Simulation summary

r²SCANh predicts that ordered In0.1Ga0.4Al0.5Sb0.8As0.2 (P2) has a heat of formation of -0.32 eV/atom.
r2SCAN meta-GGA predicts that Pd5Cu2Ag2 (P-1) has a V_zz at the Cu nucleus of -0.38 ×10²¹ V/m², an asymmetry parameter of the electric field gradient at Cu of 0.79, a magnitude of the Cu quadrupole coupling constant of 2.00 MHz, a highest pure quadrupole resonance frequency of copper of 1.10 MHz, a V_zz at the Ag nucleus of 2.10 ×10²¹ V/m² and an asymmetry parameter of the electric field gradient at Ag of 0.63.
r2SCAN meta-GGA predicts that the point defect C_Si in a-AlSiO (atomic ratio Al:Si:O = 25:12.5:62.5) (mean over sites) (remark: the same calculation in HSE06 failed its lab check; a learned potential made the glass) has a (0/1+) donor level above the valence band of -0.09 eV, a (1−/0) acceptor level above the valence band of 4.36 eV, a (2−/1−) double acceptor level above the valence band of 2.52 eV and a (2−/0) transition level above the valence band of 3.44 eV.
r²SCAN + spin-orbit coupling gives La4N2Te3 (C2/m) a magnitude of the valence-band spin splitting of 0.00 meV, a valence-band spin-splitting coefficient α of 0.00 eV Å, a spin-orbit-induced spin splitting in the conduction band of 0.00 meV and a spin-splitting parameter α of the conduction band of 0.00 eV Å.
r²SCAN+U+rVV10 predicts that vanadyl molybdate (VMoO5) (P1) has an effective density of states at the valence band edge at 300 K of 7.2e+20 per cm³, a ΔE to next VB (same spin) of 0.08 eV and an absolute energy difference between the majority- and minority-spin VBMs of 1.58 eV.
r2SCAN meta-GGA gives Nb5Ge2As (I4/mcm) an unscreened Drude ħω_p of 4.58 eV, a smallest eigenvalue of the unscreened plasma frequency tensor of 4.52 eV, a lowest plasmon energy of 20.27 eV, a fraction of incident sunlight absorbed by an opaque specimen of 41 %, a daylight transmittance of a 10 nm film of 26 % and a hyperbolic window width of 0.00 eV.
r2SCAN meta-GGA predicts that the (111) surface plane of Hf2ZnSb3 (P-4m2) has an E_surf of 0.94 J/m².
r2SCAN meta-GGA predicts that the (011) surface plane of post-perovskite calcium tin oxide (outermost layer O, subsurface O and O, from the bulk band edges) has a surface electron affinity (EA) of 4.31 eV.
r2SCAN meta-GGA predicts that Ba2Au2In (C2/c) has a V_zz at the Ba nucleus of 7.18 ×10²¹ V/m², an asymmetry parameter of the electric field gradient at Ba of 0.93, a magnitude of the Ba quadrupole coupling constant of 41.0 MHz, a highest pure quadrupole resonance frequency of barium of 23.3 MHz, a V_zz at the In nucleus of 4.20 ×10²¹ V/m² and an asymmetry parameter of the electric field gradient at In of 0.10.
HSE06 hybrid DFT gives Ca3Se2Te (P-3m1) a calculated lowest direct bandgap of 3.253 eV.
HSE06 hybrid DFT predicts that CoVAsO6 (P-31c) has a calculated band gap of 2.19 eV.
HSE06 hybrid DFT predicts that Ir on Si's site in amorphous Si4O5N2 (mean over sites) (remark: this method missed its lab check in oxides; a learned potential made the glass; HSE06 spreads holes too much in silica) has a vertical (Franck–Condon) +1 → 0 transition level above the VBM of 2.01 eV, a vertical defect level below E_c, charge state +1 to 0 of 3.44 eV, a vertical (Franck–Condon) 0 → -1 transition level above the VBM of 3.66 eV, a vertical defect level below E_c, charge state 0 to -1 of 1.79 eV, a vertical (Franck–Condon) -1 → 0 transition level above the VBM of 1.56 eV and a vertical defect level below E_c, charge state -1 to 0 of 3.89 eV.